DFT results

Formula & Symmetry & System & Functional & Remark & Result & observed \\
\hline
hexagonal BaGa$_{2}$O$_{4}$ & P6$_{3}$22 & - & r²SCAN+rVV10 & - & net magnetic moment 0.00 μB/atom & - \\
hexagonal YPdSn & P-62m & - & r²SCAN & - & interband ε2 (3 eV) 14; interband ε2 (5 eV) 7.9 & - \\
cubic K$_{6}$VBr$_{8}$ & Fm-3m & - & r²SCAN+U+rVV10 & - & mean Bader charge (K) 0.84 e; mean Bader charge (V) 1.37 e; mean Bader charge (Br) -0.80 e & - \\
cubic Cs$_{2}$AgYI$_{6}$ & Fm-3m & - & r²SCAN+rVV10 & - & computed least direct gap with spin-orbit coupling 3.10 eV & - \\
EuZn & Pm-3m & - & GGA-PBEsol & - & phonon-limited resistivity at 300 K 23.0 μΩ cm & - \\
monoclinic Tl$_{2}$U$_{3}$MoO$_{12}$ & C2/m & - & r²SCAN+U & - & computed least direct gap 1.00 eV; computed band gap with spin-orbit coupling 0.81 eV & - \\
tetragonal ZrRhPd$_{2}$ & P4/mmm & - & r²SCAN & - & field gradient Vzz (Pd) -7.03 ×10²¹ V/m²; field gradient's asymmetry (Pd) 0.15; quadrupole coupling size (Pd) 112 MHz; highest NQR line (Pd) 33.5 MHz & - \\
EuB6 & Pm-3m & (100) surface, ending in Eu over B & r²SCAN & - & work function 2.79 eV & EuB6 (Pm-3m): work function = 4.9 eV (probably apparent work function, thermionic emission) \\
rhombohedral Mg$_{6}$Zn$_{7}$ & R-3m & - & r²SCAN & - & reflectance (450 nm) 83 %; reflectance (550 nm) 84 %; reflectance (633 nm) 83 %; reflectance (650 nm) 83 % & - \\
C11H18O3S2 & C2 & - & r²SCAN+rVV10 shifted to the HSE06 gap & - & onset of direct absorption at 1 per μm 4.27 eV; computed onset above band gap 0.08 eV; onset of direct absorption at 10 per μm 5.79 eV; direct absorption at 589 nm 0.00 per μm; efficiency of an ideal solar cell 0.5 μm thick by direct absorption 0.0 % & - \\
CrRu3Al2 & Cmmm & - & SevenNet-0 (machine-learned potential) & - & shear modulus (Hill average) 53.77 GPa; Young's modulus (Hill average) 148.5 GPa; Poisson's ratio (Hill average) 0.381; longitudinal speed of sound in a polycrystal 5.736 km/s; transverse speed of sound in a polycrystal 2.516 km/s; elastic Debye temperature 356.7 K & - \\
FeTaO4 & P2/c & - & r²SCAN+U & without LO-TO splitting & highest zone-center phonon frequency 823 cm-1 & - \\
Mn3Co4Ga & P4/mmm & - & r²SCAN & - & volume 11.4 Å³/atom & - \\
monoclinic BaCoPaO$_{5}$ & C2/c & - & r²SCAN+U & - & nearest neighbours (Co–O) 1.87 Å; nearest neighbours (Pa–O) 2.13 Å; nearest neighbours (Ba–O) 2.60 Å & - \\
hexagonal ordered GaSe$_{0.75}$S$_{0.25}$ & P6$_{3}$mc & +2.4% biaxial strain in the (0001) plane & revTPSS & - & computed smallest direct gap 0.776 eV & - \\
monoclinic C$_{12}$H$_{14}$O$_{4}$Zn & Cc & - & r²SCAN+rVV10 & - & electron mass (at 17° from [101]) 2.2 m_e; electron mass (at 23° from c) 6.3 m_e & - \\
monoclinic CoSc$_{2}$VN$_{4}$ & P2$_{1}$/c & - & r²SCAN & - & volume 9.9 Å³/atom & - \\
tetragonal ordered Mg$_{0.2}$Zn$_{0.8}$Zr & P4/mmm & - & r²SCAN & - & interband ε2 (3 eV) 15; interband ε2 (5 eV) 6.3 & - \\
tetragonal Ti$_{3}$Ru$_{2}$ & P4/mmm & (101) face, 11.9 Å film & r²SCAN & - & mean distance to the nearest neighbour 2.575 Å; distance between the film's outermost nuclei 11.23 Å; shortest distance between two atoms 2.375 Å & - \\
Cr2NiIr2 & C2/m & - & r²SCAN & - & interband ε2 (3 eV) 22; interband ε2 (5 eV) 8.1 & - \\
rhombohedral K$_{2}$CdGeCl$_{6}$ & R3 & - & PET-OMat-S (machine-learned potential) & without LO-TO splitting & highest zone-center phonon frequency 248 cm-1 & - \\
film of hexagonal Pd$_{2}$Si (0001) on rhombohedral Sb$_{2}$Te$_{3}$ (0001) & - & - & r²SCAN+rVV10 & this method failed a lab check: work of separation & work of separation 0.96 J/m² & - \\
tetragonal PdAuSn & I4mm & - & AM05 & - & volume 17.7 Å³/atom & - \\
orthorhombic Sr$_{3}$Pd$_{3}$Sb & Cmcm & - & r²SCAN & - & mean Bader basin volume (Sr) 20.5 Å³; mean Bader basin volume (Pd) 29.3 Å³; mean Bader basin volume (Sb) 33.5 Å³ & - \\
triclinic ordered AgCd$_{0.5}$Zn$_{1.5}$GaS$_{4}$ & P1 & at 300 K & r²SCAN & - & lattice thermal conductivity (a) 3.2 W/(m K); lattice thermal conductivity (b) 3.0 W/(m K); lattice thermal conductivity (c) 3.0 W/(m K) & - \\
β-Al0.25In0.25Ga1.5O3/β-Al0.25Ga1.75O3 on β-Al0.5Ga1.5O3(010) & - & - & a dielectric-dependent hybrid + SOC & - & electron barrier from the first layer into the second 0.274 eV; computed first layer's gap 5.06 eV; computed second layer's gap 5.38 eV & - \\
tetragonal V$_{2}$CoAl & I4/mmm & - & r²SCAN & - & colour CIELAB (L*) 81; colour CIELAB (a*) -2; colour CIELAB (b*) -1; colour CIELAB (C*) 2 & - \\
NiAs-type PtPb & - & - & r²SCAN & - & interband ε2 (0.5 eV) 25; interband ε2 (0.75 eV) 28; interband ε2 (1 eV) 38; interband ε2 (1.25 eV) 31; interband ε2 (1.5 eV) 31; interband ε2 (2 eV) 15 & - \\
orthorhombic K$_{2}$CuCl$_{3}$ & Pnma & - & r²SCAN+rVV10 & - & mean on site force constant (K) 37 N/m; mean on site force constant (Cu) 45 N/m; mean on site force constant (Cl) 56 N/m & - \\
Hf2IrPtCu2Al2 & P-4m2 & - & M06-SX & - & density of states within about 0.2 eV of the Fermi level 0.338 states/eV per atom & - \\
monoclinic GeSSe & P2 & - & rev-vdW-DF2 & doubtful: it relaxed to a cell whose proportions differ from the given one's by over 8% & lowest optical phonon at the zone centre (negative if imaginary) 68.08 cm⁻¹ & - \\
Cs2MoO2S2 & C2/c & -3.6% biaxial strain in the (001) plane & r²SCAN & without LO-TO splitting & highest zone-center phonon frequency 887 cm-1 & - \\